DFT results

| crystal | space group | system | theory | result |
|---|---|---|---|---|
| BaIrP(111) slab | P213, No. 198 | terminated by half a plane of Ba over P | DFT-r2SCAN | WF 2.90 eV |
| O4PtV | Cmmm, No. 65 | - | DFT-r2SCAN | modulus of rigidity 112 GPa; modulus of elasticity in tension 295 GPa |
| PtTaTi2 | Ama2, No. 40 | - | DFT-r2SCAN | Ti–Ta nearest-neighbor distance 2.53 Å; nearest-neighbour spacing d(Ti–Ti) 2.53 Å; Ta–Pt nearest-neighbor distance 2.82 Å |
| AlAuS2 | Cc, No. 9 | - | DFT-r2SCAN | volume 21.8 Å³/atom |
| BaMg4Sr5 | P4/mmm, No. 123 | - | DFT-r2SCAN | site-resolved magnetic moment (Ba) 0.07 Bohr magnetons |
| olivine-type GeLuNaO4 | - | - | r²SCAN shifted to the HSE06 gap | direct optical absorption onset E_onset at 1 μm⁻¹ 5.67 eV; calculated offset of the absorption onset above the band gap 0.16 eV; direct optical absorption onset E_onset at 10 μm⁻¹ 6.64 eV; direct absorption coefficient at 589 nm 0.00 per μm; limiting efficiency of a 0.5-micrometre-thick solar cell based on the direct absorption spectrum 0.0 % |
| Bi2Fe4O9 | Pbam | - | MS2 | formation energy -1.32 eV atom⁻¹ |
| Ag3TaTe4(111) slab | P-43m, No. 215 | terminated by 3 Ag over 4 Te, from the bulk band edges | DFT-HSE06 | conduction band minimum below the vacuum level 4.37 eV |
| B6Er2Ni3 | Cmmm, No. 65 | - | DFT-r2SCAN | unscreened Drude plasma energy 3.34 eV; minimum unscreened ħω_p over polarizations 2.79 eV; lowest plasmon energy ħω_pl 18.87 eV; −ε′/ε″ (633 nm) 0.27; absorptance averaged over the solar spectrum in the opaque limit 43 %; luminous transmittance of a 10 nm thick film 29 % |
| AuKS5 | Ibam, No. 72 | As_S, Wyckoff position 16k (0.21, 0.18, 0.11) | r²SCAN with HSE06 band edges | 0–0 transition energy for hole capture starting from charge state -1 1.64 eV; Franck–Condon shift for hole capture at charge -1 0.25 eV; mean energy of the phonons coupled to hole capture by a centre of charge -1 26 meV; lower limit of the Huang-Rhys parameter for hole capture at q = -1 9.5; classical NMP hole-capture barrier (initial charge state -1) 1.93 eV; luminescence peak if a centre of charge -1 captures a hole radiatively 1.39 eV |
| Ag2Cu(NO3)4 | P-1 | - | r²SCAN and HSE06 | static ε_r 6.9 |
| Ag6SnZn6 | C2/m, No. 12 | - | HISS | average DOS within approximately ±0.4 eV of the Fermi level 0.210 states/eV per atom |